Computed values

Task: estimate the r2SCAN result for LiCrO₂ (No. 36).
Answer: net moment per formula unit 0.00 μB

Q: What does r2SCAN give for LiAgGa₂ (No. 225)?
A: The total spin moment is 0.00 μB per formula unit.

Q: What does r²SCANh give for In2Ti2O7 (Fd-3m)?
A: The net moment is 0.00 μB/formula unit.

Q: What does r²SCAN+U give for NiMn₂(BO₃)₂ (No. 18)?
A: The M_tot per f.u. is 0.00 μB.

Q: What does PBEsol give for ScRh₃B (No. 83)?
A: The total magnetic moment is 0.00 μB/formula unit.

Q: What does r²SCAN+rVV10 give for CsSrF₃ (No. 140)?
A: The net moment per formula unit is 0.00 μB.

Task: estimate the HSE06 result for Ra₂SrF₆ (No. 189).
Answer: magnetic moment per formula unit 0.00 μB

Q: What does HSE06 give for MgMn5Se6 (P-62m) (remark: another spin order may be lower)?
A: The total spin moment per formula unit is 25.00 μB.